Simulation summary

r²SCAN gives Pd₄Ag₇Au (space group P1̄) a Drude plasma frequency of 5.69 eV, a square root of the mean-square Fermi velocity of 8.34 ×10⁵ m/s, a product of electrical resistivity ρ and carrier mean free path λ of 13.3 ×10⁻¹⁶ Ω m², a minimum plasma energy ħω_p of 5.29 eV, a plasma frequency along the direction where it is highest of 6.04 eV and a ρλ product along the best axis of 12.2 ×10⁻¹⁶ Ω m².

HSE06+D3 gives Cu₂GeTeSe₂ (space group Cmc2₁) (remark: with a line 80% as strong at 267 cm⁻¹) a wavenumber of the most intense infrared band calculated with HSE06 of 304 cm^-1.

GGA-PBEsol predicts that ZnZr₃ (space group Cmcm) has a lowest Γ-point phonon frequency excluding acoustic modes (imaginary reported as negative) of -64.87 cm^-1.

r²SCAN predicts that Ta₄GaInC₂ (space group P6̄m2) has a ΔHf of -0.54 eV/atom.

r2SCAN+rVV10 gives Sr₃PBr₃ (space group I4₁32) a ratio of bulk to shear moduli (K/G) of 1.56, a speed of longitudinal sound waves of 3.37 km/s, a shear sound velocity of 1.98 km/s, a Debye sound velocity vD of 2.20 km/s, a characteristic Debye temperature Θ of 202 K and an amorphous limit of the lattice thermal conductivity of 0.39 W/mK.

r²SCAN gives NaGdO₂ (space group I4₁/amd) (at 600 kelvin) a median phonon MFP for thermal transport of 33 nm, a median velocity of the phonons responsible for heat conduction of 2.9 km/s and a median phonon scattering time for heat-carrying modes of 11 ps.

r²SCAN gives BiCd2AlO6 (space group R3) a volumetric mass density of 7.44 g/cm3, a signed distance to the hull of all other phases (positive above) of 12 meV atom⁻¹ and an atomization energy per atom of 4.17 eV/atom.

r²SCAN gives AgZnIrF₆ (space group P3̄1c) an average on-site harmonic force constant for silver of 56 N/m, an average on-site harmonic force constant for zinc of 167 N/m, an average on-site harmonic force constant for iridium of 628 N/m and an average on-site harmonic force constant for fluorine of 134 N/m.

r²SCAN predicts that Ca₄CuAg₃Te₄F₄ (space group I4̄2m) has an average electron effective mass of 0.26 m_0.

optB88-vdW gives AgZrSe₂ (space group P3̄m1) (remark: without LO-TO splitting) a highest optical phonon frequency at Γ of 218 cm^-1.

HSE06 + SOC predicts that holes in half-Heusler ScAuSn (space group F4̄3m) has a thermoelectric power (TEP) at 600 K with doping of 1e+18 per cubic centimetre of -21 μV K⁻¹, a thermoelectric power (TEP) at 600 K with doping of 1e+19 per cubic centimetre of 55 μV K⁻¹, a thermoelectric power (TEP) at 600 K with doping of 1e+20 per cubic centimetre of 162 μV K⁻¹ and a thermoelectric power (TEP) at 600 K with doping of 1e+21 per cubic centimetre of 53 μV K⁻¹.

r2SCAN with HSE06 band edges gives Alᵢ in zinc aluminate spinel (at the defect's most favorable μ limit) a defect formation energy ΔHD,q (q = +1, EF = EV) of 4.91 eV and a defect formation energy ΔHD,q (q = 0, EF = EV) of 10.82 eV.

r2SCAN+rVV10 predicts that CsAl(NH₂)₄ (space group P4/n) has a closest N–H contact distance of 1.01 angstrom, a closest Al–N contact distance of 1.85 angstrom and a closest Cs–N contact distance of 3.36 angstrom.

r²SCAN predicts that La₂Cu₂O₂TeSe (space group P4mm) has a closest La–O contact distance of 2.38 angstrom, a closest Cu–Se contact distance of 2.51 angstrom and a closest Cu–Te contact distance of 2.65 angstrom.

HSE gives CsCu₂GeF₈ (space group C2/m) a theoretical E_gap of 0.56 eV.

r²SCAN gives Si₀.₆₈Mg₀.₂₆B₀.₀₆O₀.₄₅N₀.₈₄ glass (remark: a learned potential made the glass) a low-frequency dielectric constant of 8.136.

r²SCAN predicts that K2CrHf2S6 (space group C2/m) has a spacing between the uppermost valence band and the next one of like spin of 1.12 eV.

r²SCAN gives Hf₂CoPd (space group C2/m) a closest Hf–Co contact distance of 2.60 angstrom and a closest Hf–Pd contact distance of 2.76 angstrom.

r²SCAN gives Ag₆CoF₁₂ (space group R3̄) a ΔHf of -1.47 eV/atom.

r2SCAN+rVV10 predicts that Y₅SnTe₄ (space group I4/m) has a closest Y–Sn contact distance of 2.99 angstrom and a closest Y–Te contact distance of 3.08 angstrom.

r2SCAN+rVV10 with HSE06 band edges gives Fm-3m NaI(100) on Fm-3m MgO(100) a valence band discontinuity ΔEv (positive if higher in NaI) of 0.40 eV and a conduction band discontinuity ΔEc (positive if higher in NaI) of -1.83 eV.

r2SCAN+rVV10 predicts that cubic SrS(100) grown on ferroelectric orthorhombic ZrO₂(110) has a work of separation of 0.88 J/m², a shortest interatomic distance across the interface of 2.46 angstrom and an interface dipole of -0.37 eV.

HSE gives neutral V_Ti (next to 5 Ge, 2 Nb, 5 Si and 2 Ti) in Ti₃NbGe₅Si₃ (space group P2) (simulation box of 36 atoms) an electronic DOS in a window of about ±0.4 eV centered on the Fermi energy of 0.314 states/eV per atom.

r2SCAN + SOC predicts that ScNiP (space group Pnma) (remark: The undoped crystal's own electrons and holes change the coefficient by 10 μV/K or more up to 10²⁰ per cm³ at 300 K, up to 10²⁰ at 600 K and up to 10²¹ at 900 K, and the second set's often at heavier doping and lower temperature too. Those values, of which some even have their sign reversed, hang on the overlap, and on giving electrons and holes the same relaxation time. r2SCAN can close a real gap. HSE06 gives these bands no gap) has an undoped conductivity σ along lattice vector a divided by scattering time τ at 300 K of 6.1 ×10¹⁸ per Ω m s, an undoped conductivity σ along lattice vector a divided by scattering time τ at 600 K of 8.3 ×10¹⁸ per Ω m s, an undoped conductivity σ along lattice vector a divided by scattering time τ at 900 K of 11 ×10¹⁸ per Ω m s, a relaxation-time-normalized electrical conductivity of the undoped crystal parallel to the b axis at 300 K of 19 ×10¹⁸ per Ω m s, a relaxation-time-normalized electrical conductivity of the undoped crystal parallel to the b axis at 600 K of 28 ×10¹⁸ per Ω m s and a relaxation-time-normalized electrical conductivity of the undoped crystal parallel to the b axis at 900 K of 38 ×10¹⁸ per Ω m s.

r²SCAN gives Y₂CoCuGe₄ (space group Amm2) an yttrium 4d density of states at the Fermi energy per eV per yttrium atom of 0.40, a cobalt 3d density of states at the Fermi energy per eV per cobalt atom of 0.72, a copper 3d density of states at the Fermi energy per eV per copper atom of 0.11, a germanium 4s density of states at the Fermi energy per eV per germanium atom of 0.045 and a germanium 4p density of states at the Fermi energy per eV per germanium atom of 0.22.

r²SCAN gives AlGa₃N₂PAs (space group Cm) a volume of 15.8 Å³ per atom.

r²SCAN predicts that a ZrNi₄Zn(100) slab (space group F4̄3m) (Zn termination above 2 Ni and, on the other side, 2 Ni termination above Zr) has an average surface energy of 2.29 J/m² and a mean tensile surface stress τ (in-plane average) of 2.0 N/m.

r²SCAN predicts that LiHfCdB3 (space group P-3m1) has a volumetric mass density of 7.39 g/cm3, a signed distance to the hull of all other phases (positive above) of 43 meV atom⁻¹, an atomization energy per atom of 5.22 eV/atom and a total density of states (TDOS) at EF of 0.17 per eV per atom.

r2SCAN+U+rVV10 predicts that CrF5 (space group C2/c) has an E above hull of 57 meV atom⁻¹ and a volumetric mass density of 3.37 g/cm3.

r²SCAN gives SrRhAl₄Ge₂ (space group P4/mmm) a ΔHf of -0.62 eV/atom.

r2SCAN+rVV10 gives MgInAlTe₄ (space group I4̄) (at 300 kelvin) a κ_lat (a axis) of 3.4 W/mK, a phonon thermal conductivity along b of 3.4 W/mK and a κL along c of 3.7 W/mK.

r2SCAN+U+rVV10 gives MnSbF₂ (space group R3̄m) a manganese 3d density of states at the Fermi energy per eV per manganese atom of 0.002, an antimony 5s density of states at the Fermi energy per eV per antimony atom of 0.040, an antimony 5p density of states at the Fermi energy per eV per antimony atom of 0.81 and a fluorine 2p density of states at the Fermi energy per eV per fluorine atom of 0.004.